First-principles data

* Fm-3m Cs2SnCl6(111)/Fm-3m Cs2TeCl6(111) interface: r²SCAN+rVV10 separation work 0.317 J m⁻², minimum atom–atom distance between film and substrate 3.66 Å, interface dipole potential step ΔV -0.0535 eV
* V3P4S12 (C2, no. 5): r²SCAN+rVV10 magnetization 0.033 T, P(EF) 32 %